DFT results

Within GGA-PBEsol, LaPd2Au (P4/mmm) is found to have an elastic stiffness constant C13 of 92.15 GPa, an elastic stiffness constant C33 of 184.9 GPa, an elastic stiffness constant C44 of 22.64 GPa, a polycrystalline Poisson's ratio ν (Hill average) of 0.376, a polycrystalline longitudinal elastic wave velocity v_l of 3.753 km/s and a v_t (polycrystal) of 1.671 km/s.

Within r2SCAN meta-GGA, Y2Zn2InAl (Cm) is found to have a nearest-neighbour Zn–Al distance of 2.59 Å, a nearest-neighbour Zn–In distance of 2.69 Å and a nearest-neighbour Y–Zn distance of 2.99 Å.

Within r²SCAN+rVV10 with HSE06 band edges, Pnma SrZrO3(010) on Pbam PbZrO3(001) is found to have a valence-band edge of SrZrO3 above that of PbZrO3 of -0.917 eV and a conduction-band edge of SrZrO3 above that of PbZrO3 of 0.852 eV.

Electrons in Hf2N2S (Immm) was studied in r²SCAN + SOC, where its thermopower at room temperature for a doping level of 1e+18 cm⁻³ equals -512 uV/K, its thermopower at room temperature for a doping level of 1e+19 cm⁻³ equals -317 uV/K, its thermopower at room temperature for a doping level of 1e+20 cm⁻³ equals -145 uV/K and its thermopower at room temperature for a doping level of 1e+21 cm⁻³ equals -70 uV/K.

Within vdW-DF2, TaTiVWS8 (P2/m) is found to have a calculated E_g of 0.0 eV.

Within revTPSS, CdHgZn2S4 (Cm) (-1.5% uniaxial strain along [010]) is found to have a calculated minimum direct energy gap of 1.041 eV.

Within HSE06 hybrid DFT, chalcopyrite AgAlS2 is found to have a calculated direct band gap of 3.16 eV, a calculated E_gap with SO coupling of 3.12 eV, a crystal density of 3.86 g/cm³ and a ΔE vs. competing phases of -93 meV atom⁻¹. In the lab, it shows a band gap of 3.13 eV (chalcopyrite) and a density of 3.94 g/cm³ (chalcopyrite).

T′-La2CuO4 (I4/mmm) was studied in r2SCAN meta-GGA, where its lowest Γ-point phonon frequency excluding acoustic modes (imaginary reported as negative) equals 124.8 cm-1.

SrAg2Te2 (strontium silver telluride) (P-3m1) was studied in DFT-LDA (remark: doubtful: the cell is unstable against strain in DFT), where its elastic stiffness constant C11 equals 75.87 GPa, its elastic stiffness constant C12 equals 47.04 GPa, its elastic stiffness constant C13 equals 39.55 GPa, its elastic stiffness constant C33 equals 74.72 GPa and its elastic stiffness constant C44 equals -34.51 GPa.

Within r2SCAN meta-GGA, the (110) facet of Ni2B (nickel boride) (I4/mcm) (outermost layer half a layer of Ni, subsurface Ni) is found to have a WF of 4.5 eV.

Within r2SCAN meta-GGA, the (100) facet of HoCd intermetallic (Pm-3m) (outermost layer Cd, subsurface Ho) is found to have a WF of 4.0 eV.

Rb2MgTe2 (rubidium magnesium telluride) (Ibam) was studied in r²SCAN+rVV10 shifted to the HSE06 gap, where its long-wavelength limit of the optical refractive index n_∞ equals 2.05, its high-frequency dielectric constant ε_∞ equals 4.21, its real part of the complex refractive index at 589 nm equals 2.17, its long-wavelength Δn equals 0.039, its Δn(589 nm) equals 0.048 and its Abbe number V_d equals 12.

TiV(PO4)2 (P1) was studied in r²SCAN+U, where its enthalpy of formation equals -2.7 eV atom⁻¹.

Within r2SCAN meta-GGA, Li2GeF6 (P321) is found to have a convex hull distance ΔE_hull of 0.0 meV atom⁻¹, a cohesive energy of 4.33 eV atom⁻¹ and a crystal density of 3.60 g/cm³.

roquesite (CuInS2) (P = 4.5 GPa) was studied in GGA-PBEsol, where its calculated E_g equals 0.2 eV. Measurements on CuInS2 (chalcopyrite, I-42d) at ambient pressure find a band gap of 1.53 eV (300 K).

La2Pd2Cu15 (R-3m) was studied in r2SCAN meta-GGA, where its ω_p equals 3.55 eV, its Fermi-surface rms average of v_F equals 4.74 ×10⁵ m/s, its interconnect figure of merit ρλ equals 19.7 ×10⁻¹⁶ Ω m², its ω_p,min equals 3.14 eV, its maximum plasma frequency equals 4.25 eV and its electrical resistivity times electron mean free path (ρ·λ) for transport along the best axis equals 14.6 ×10⁻¹⁶ Ω m².

Within SevenNet-0 (machine-learned potential), Te substituting for Sb in BaZn2Sb2 (I4/mmm) (1 in 10) is found to have a substitutional energy of -0.6 eV.

Within r²SCAN+rVV10, a film of Na (110) (Im-3m) on Cr5B3 (101) (I4/mcm) is found to have an ideal work of separation (W_sep) of 1.60 J/m2, a shortest interfacial contact distance of 2.60 Å and a Φ(Na) − Φ(Cr5B3) of -1.97 eV.

Al8C5N (R-3m) was studied in r2SCAN meta-GGA, where its net spin moment equals 0.0 μB/atom.

LiCd4F10 (lithium cadmium fluoride) (C2/m) was studied in r2SCAN meta-GGA, where its electric field gradient (EFG) V_zz at lithium nuclei equals -0.149 ×10²¹ V/m², its EFG asymmetry parameter η at the Li site equals 0.84, its absolute value of the nuclear quadrupole coupling constant of lithium equals 0.144 MHz and its position of the highest-frequency peak in the lithium NQR spectrum equals 0.080 MHz.

ZrPdZn intermetallic (Immm) was studied in r2SCAN meta-GGA, where its enthalpy of formation equals -0.6 eV atom⁻¹.

SnV5(PO4)6 (P1) was studied in r²SCAN+U, where its magnetisation μ_0M equals 0.080 T and its P(E_F) equals 100 %.

Ba2InIrO6 (barium indium iridium oxide) (Fm-3m) was studied in HSE06 hybrid DFT, where its max. abs. magnetic moment per Ir atom (within atomic spheres) equals 0.92 μB and its max. abs. magnetic moment per O atom (within atomic spheres) equals 0.11 μB.

the SiH/antimonene vdW heterojunction was studied in r²SCAN+rVV10 with HSE06 band edges (remark: this method failed a lab check: barrier for holes), where its valence-band edge of antimonene above that of SiH equals 0.700 eV.